Computed values

LiHS (Pmc21, no. 26) by DFT (PBEsol) → volume of the conventional unit cell (Z = 4) 182.2 Å³